r²SCAN run on VFe2Pt8 [C2/m] finished: energy above hull = 43 meV/atom, cohesive energy = 5.75 eV/atom, states at Fermi level = 0.76 per eV per atom, unenhanced Sommerfeld coefficient = 19.6 mJ/(mol K²), density = 17.71 g/cm³, formation energy with spin-orbit coupling = -0.331 eV/atom
PBEsol+DMFT run on YMnFeGe2, film with its surfaces parallel to the (100) planes, approximately 8 Å thick, with Cu on the outermost Mn sites finished: electronic heat capacity coefficient γ = 35.930 mJ/(mol K²)